At the PBEsol level, Na2Nb2Se3Te in Cm shows a cell volume V of 337.0 Å³ and a number of formula units Z of 2.

At the PBEsol level, LaLuO3 (lanthanum lutetium oxide) in P3m1 shows a cell volume V of 71.44 Å³, a number of atoms in the cell of 5 and a volume per atom of 14.29 Å³.

At the rVV10 level, ordered PtSSe0.5Te0.5 in Pm shows a cell volume V (6 atoms) of 127.8 Å³ and a volume per atom of 21.29 Å³.

According to r²SCAN, Sc2InO in R-3m has a cell volume V (hexagonal axes, Z = 3) of 201.1 Å³ and a volume per atom of 16.76 Å³.

According to SCAN+rVV10, Hf2TaIn in P4/mmm has a cell volume V (Z = 1) of 80.68 Å³.

According to MACE-MPA-0 (machine-learned potential), BaNi2GeSi in I4mm has a cell volume V of 203.8 Å³ and a number of atoms in the cell of 10.

According to PBE+D3, HgMg3S3Te in Cm has a cell volume V of 411.5 Å³ and a number of formula units Z of 2.

At the PBE level, RhCo in P-6m2 shows a cell volume V (2 atoms) of 25.66 Å³.

According to r²SCAN, GaNbO3 in R-3 has a cell volume V (hexagonal axes, Z = 6) of 497.1 Å³ and a volume per atom of 16.57 Å³.

At the MS2 level, B2 NiAl in Pm-3m shows a cell volume V (Z = 1) of 23.44 Å³.

At the r²SCAN level, YNi4Si in Cmmm shows a cell volume V of 159.6 Å³ and a number of formula units Z of 2.

According to HSEsol, NaBH4 in P42/nmc has a cell volume V (12 atoms) of 105.2 Å³.

According to r²SCAN, C40 tantalum disilicide in P6_422 has a cell volume V of 129.6 Å³ and a number of formula units Z of 3.

At the PBE level, WNi3C in Pm-3m shows a cell volume V of 55.60 Å³, a number of formula units Z of 1 and a volume per atom of 11.12 Å³.

At the r²SCAN level, WRh2Cu in I4/mmm shows a cell volume V (Z = 2) of 109.1 Å³.

At the r²SCAN+U level, NaV(SO4)F2 in P2_1/m shows a cell volume V (18 atoms) of 244.1 Å³ and a volume per atom of 13.56 Å³.

According to r²SCAN+U, Fe4GeO8 in C2/m has a cell volume V (26 atoms) of 296.4 Å³ and a volume per atom of 11.40 Å³.

According to rVV10, HGaO2 in Cmc2_1 has a cell volume V (16 atoms) of 148.0 Å³.

At the r²SCAN+rVV10 level, PtSnMoTe6 in P3m1 shows a cell volume V of 251.4 Å³ and a number of atoms in the cell of 9.

At the PET-MAD-S 1.6 (machine-learned potential) level, GaAl4BAs6 in P3m1 shows a cell volume V of 256.3 Å³ and a number of formula units Z of 1.

According to r²SCAN, cubic quadruple perovskite LaMn7O12 has a cell volume V (Z = 2) of 414.8 Å³.

At the r²SCAN level, Y3Co in Pnma shows a cell volume V (Z = 4) of 422.6 Å³.

According to r²SCAN, Li3TiAg4 in P4/nmm has a cell volume V of 264.6 Å³, a number of atoms in the cell of 16 and a volume per atom of 16.54 Å³.

According to PBEsol, RhNiMg2 in P4/mmm has a cell volume V of 56.50 Å³ and a number of atoms in the cell of 4.

According to PBEsol, LiTlS2 in P-4m2 has a cell volume V of 92.56 Å³ and a number of formula units Z of 1.

According to Stillinger-Weber (force field), ordered HgS0.5Se0.5 in P3m1 has a cell volume V of 106.3 Å³ and a number of atoms in the cell of 4.

According to r²SCAN, Ag2In2SiS6 in Cc has a cell volume V of 1018 Å³ and a number of formula units Z of 4.

According to PBEsol, SrMg2TeO6 in R-3 has a cell volume V (hexagonal axes) of 381.4 Å³ and a number of atoms in the cell of 30.

According to rigid-ion Morse (force field), MgZnO2 in P3m1 has a cell volume V of 47.37 Å³, a number of formula units Z of 1 and a volume per atom of 11.84 Å³.

According to r²SCAN+U, Cs16Ni7MnF48 in Fm-3m has a cell volume V (288 atoms) of 5642 Å³.

According to LDA, PbSnSb2 in P-6m2 has a cell volume V of 139.4 Å³ and a number of formula units Z of 1.

According to r²SCAN, ThRu2Ge2 in I4/mmm has a cell volume V of 182.5 Å³, a number of formula units Z of 2 and a volume per atom of 18.25 Å³.